| Crystal | Symmetry | Case | Functional | Remark | Result |
|---|---|---|---|---|---|
| hexagonal C(0001)/rhombohedral MgCN2(01-12) junction | - | - | r2SCAN+rVV10 | - | d_min (film–substrate) 3.10 Å; dipole-induced potential shift at the interface -0.178 eV |
| orthorhombic Mn2TeO6 | Pbcm | - | HSE06 | - | calculated E_g^dir 1.95 eV; calculated energy gap including spin-orbit interaction 1.66 eV |
| cubic LiSbF4 | P213 | hole transport | HSE06 + spin-orbit coupling | The holes are so heavy that they may hop rather than move in bands, which the calculation assumes | largest ratio of power factor to scattering time at 300 K 12 ×10¹⁰ W/(m K² s); largest ratio of power factor to scattering time at 600 K 11 ×10¹⁰ W/(m K² s); largest ratio of power factor to scattering time at 900 K 11 ×10¹⁰ W/(m K² s) |
| monoclinic Ge(TeO3)2 | P21/c | 600 K | r2SCAN | - | intragranular κ_lat along the a axis (grain size 100 nm) 3.9 W/m·K; κ_L ∥ b (within one 100 nm grain) 1.7 W/m·K; lattice thermal conductivity along the c axis within a single 100 nm grain 2.6 W/m·K |
| hexagonal TlSc3N2 | P63/mmc | - | r2SCAN | - | N(E_F) 0.31 per eV per atom |
| Os8AlGa | P4/m | 1 + 1 superlattice | PBEsol | - | density of states within about 0.4 eV of the Fermi energy 0.945 states/eV per atom |
| tetragonal NbCo4Ge5 | P4/mmm | - | PET-OMat-S (machine-learned potential) | - | formation energy -0.03 eV/atom |
| monoclinic Ca2NpMoO6 | P21/c | - | r2SCAN+U | - | volume 13.2 Å³/atom |